Calculated properties

Hf₃SSe₂Te₃ [P3m1, no. 156], (0001) in-plane biaxial strain of -1.5% by r2SCAN+D3(BJ) => electronic density of states near the Fermi level (within about 0.2 eV) 0.178 states/eV per atom, mean biaxial stress (tension positive) -1.694 GPa
Sr₂ZnBiAs [P2₁/m, no. 11] by r2SCAN+rVV10 => incompressibility 34 GPa
Ca₃Si₂As₄ [C2/c, no. 15], for T = 600 K by r2SCAN => lattice thermal conductivity along the a axis within a single 100 nm grain 1.9 W/mK, grain-interior phonon thermal conductivity parallel to b at 100 nm grain size 1.5 W/mK, intragrain lattice thermal conductivity along c for a grain size of 100 nm 1.7 W/mK
C₃₈H₃₂F₂N₂Si₂ [P1̄, no. 2] by r2SCAN+rVV10 shifted to the HSE06 gap => direct absorption onset at α = 1 μm⁻¹ 3.18 eV, calculated absorption threshold measured from the band-gap energy 0.24 eV, direct absorption onset at α = 10 μm⁻¹ 3.23 eV, direct-transition absorption coefficient α(589 nm) 0.00 per μm, theoretical maximum power conversion efficiency of a 0.5 μm thick solar cell from direct absorption 2.3 %
CsDyS₄ [P4/nbm, no. 125], Cl_S by r2SCAN+rVV10 with HSE06 band edges => luminescence band width at room temperature for capture of an electron by the defect with charge 0 0.38 eV
NbNiIn [F4̄3m, no. 216] by r2SCAN => mean phonon frequency 182 cm-1, equivalent Debye temperature for the first phonon frequency moment 349 K, largest phonon band gap 0 cm-1, E_ZPE 33.8 meV/atom, heat capacity per unit mass at constant volume and 298 K 0.262 J/g·K
MnCl2·2H2O [C2/m] by r2SCAN+U+rVV10 => max. atomic-sphere spin moment ms 4.21 Bohr magnetons
NbMo₄As₄ [I4/m, no. 87] by r2SCAN => atomic volume 17.3 Å^3/atom
La2Rh4AgSn3 [P-4m2] by r2SCAN => real permittivity ε′ at 633 nm -1.0, imaginary part of the dielectric constant at a wavelength of 633 nm 19
ZnCo₃F₈ [C222, no. 21], for T = 300 K by r2SCAN+U => lattice thermal conductivity along the a axis within a single 100 nm grain 3.4 W/mK, grain-interior phonon thermal conductivity parallel to b at 100 nm grain size 3.6 W/mK, intragrain lattice thermal conductivity along c for a grain size of 100 nm 2.9 W/mK
HfSnS₂ [R3̄m, no. 166] by r2SCAN => average volume of hafnium atoms by Bader partitioning 12.3 Å^3, average volume of tin atoms by Bader partitioning 31.7 Å^3, average volume of sulfur atoms by Bader partitioning 25.5 Å^3
LiZnAlF₆ [P3̄1c, no. 163] by r2SCAN => density of states effective mass for electrons 0.62 m₀, effective density of states for electrons at room temperature 1.2e+19 cm⁻³, E_CB2 − E_CB1 1.18 eV, hole mass 15 m₀, density-of-states mass md* for holes 20 m₀, VB effective density of states at room temperature 2.2e+21 cm⁻³